Computed values

Within r2SCAN, orthorhombic ZnRhF$_7$ (zinc rhodium fluoride) (Imma) is found to have an energy to give off F2 of 1.47 eV per molecule and a mass that the first step gives off as F2 of 6.3 %. Within r2SCAN, tetragonal Rb$_2$AgF$_6$ (rubidium silver fluoride) (I4/mmm) is found to have an energy to give off F2 of 1.77 eV per molecule and a mass that the first step gives off as F2 of 4.8 %.